Crystal	Space group	Functional	Result
Rb₂Co(SeO₄)₂·6H₂O Tutton's salt	-	r2SCAN+U	magnetisation 0.097 T
K3CeU2Se6	C2/m	r2SCAN+rVV10	magnetisation 0.22 T
KEuAsO₄	P2₁/m, monoclinic	DFT-r2SCAN	magnetisation 0.67 T
RbPa₃S₆	P2₁/m, monoclinic	r2SCAN+rVV10	magnetisation 0.18 T; spin polarisation at Fermi level 100 %
V₂RhPd₈	C2/m, monoclinic	DFT-r2SCAN	magnetisation 0.19 T; spin polarisation at Fermi level 42 %
Mg₂NiPd	Fm3̄m, cubic	DFT-r2SCAN	magnetisation 0.048 T; spin polarisation at Fermi level -5 %
SrCa₂F₇	Cm, monoclinic	DFT-r2SCAN	magnetisation 0.087 T
Rb₄CuPu₃O₁₂	P1, triclinic	r2SCAN+U	magnetisation 0.11 T